DFT results

MnFePt2 (I-4m2); WC; net magnetic moment 0.5 μB/formula unit
Cd4MnTeSe4 (I-4); r2SCAN+rVV10 (remark: the magnetic order is undecided); net magnetic moment 5.0 μB/formula unit
Na2FeAlSi4O12 (C2); r2SCAN+U; total magnetic moment 0.00 μB/formula unit
alpha-Sr2VO4 (I4/mmm); PBE+U; total magnetic moment 0.00 μB/formula unit
Pt2Sc2O7 (Fd-3m); r2SCAN; total spin moment 0.00 μB per formula unit
BaCo4O8 (R-3m); HSE06; total spin moment 0.00 μB per formula unit
TaCrN2 (P-6); r2SCAN (remark: another spin order may be lower); net magnetic moment 1.30 μB per formula unit
Fe2TcO5 (P-3c1); r2SCAN+U; magnetic moment per formula unit 0.00 μB
NbV2Sn (Ama2); r2SCAN; total spin moment per formula unit 1.01 μB
Bi2FeScO6 (P4/mmm); AM05 (remark: another spin order may be lower); net magnetic moment per formula unit 1.89 μB
LaYCu2Sn2 (P3m1); r2SCAN; magnetic moment 0.00 μB per formula unit
TbDy2Ru (Pnma); r2SCAN (remark: 4f moments left out); magnetic moment per formula unit 0.00 μB
BaGaN (C2/m); r2SCAN; net magnetic moment per formula unit 0.00 μB
ZnSb2Se (R3m); HSE06; total magnetic moment 0.00 μB per formula unit
Ho5In3 (Pbam); r2SCAN (remark: 4f moments left out); net moment 0.00 μB/formula unit
Rb2Nb4O5F2 (I4/mmm); PBEsol; magnetic moment per formula unit 0.00 μB
TaSb25Se40 (R3); r2SCAN+rVV10; magnetic moment 0.00 μB per formula unit
Mg4CoCu3 (P4/mmm); r2SCAN (remark: another spin order may be lower); total spin moment 1.21 μB/formula unit
MnNb4Te8 (P6_3/mmc); r2SCAN+rVV10; net moment per formula unit 0.00 μB
Co10CuRu (Cm); r2SCAN (remark: another spin order may be lower); net magnetic moment 18.39 μB per formula unit
AgZn2InTe4 (I-42m); r2SCAN+rVV10; magnetic moment 0.00 μB per formula unit
Fe3Rh2Ir4 (C2/m); r2SCAN; magnetic moment 0.00 μB/formula unit
MgCd2Se3 (Imm2); HSE06; total spin moment 0.00 μB/formula unit
MgF2 (Pa-3); r2SCAN; net moment per formula unit 0.00 μB